First-principles data

At the r2SCAN+U level, Zn4FeScO7 (space group R3m) shows a formation enthalpy of -2.11 eV per atom.

According to DFT (r2SCAN), orthorhombic Cu4KTe4Se (space group Immm, #71) has a formation enthalpy of -0.30 eV per atom.

According to r2SCAN+rVV10, monoclinic Ca3CN2Te2 (space group C2/m, #12) has a formation enthalpy of -1.46 eV per atom.

According to r2SCAN+rVV10, hexagonal HgKr3 (space group P6_3/mmc, #194) has a formation enthalpy of 0.01 eV per atom.

According to DFT (r2SCAN), hexagonal GaMgCa (space group P-62m, #189) has a formation enthalpy of -0.40 eV per atom.

According to r2SCAN+D4, ZrCl3 (space group P63/mcm) has a formation enthalpy of -2.10 eV per atom. Experimentally, ZrCl3 (phase not stated) has a formation enthalpy of -179 kcal/mol (single crystal, 298.15 K).

According to r2SCAN+rVV10, Cd(OH)2 (space group P-3m1) has a formation enthalpy of -1.19 eV per atom. Experiment gives Cd(OH)2 (P-3m1) a formation enthalpy of -561 kJ/mol (hexagonal, 298 K).

At the optB86b-vdW level, monoclinic InTeI (space group P2_1/c, #14) shows a formation enthalpy of -0.38 eV per atom.

At the r2SCAN+rVV10 level, tetragonal Ba5Te3F4 (space group P4/mmm, #123) shows a formation enthalpy of -3.16 eV per atom.

At the DFT (r2SCAN) level, KCuMnSe2 (space group Cccm) shows a formation enthalpy of -0.94 eV per atom.

At the r2SCAN+rVV10 level, Cs3W5S10F3 (space group C2) shows a formation enthalpy of -1.45 eV per atom.

According to DFT (r2SCAN), tetragonal Pt3PdGd2Ge4 (space group P-4m2, #115) has a formation enthalpy of -0.92 eV per atom.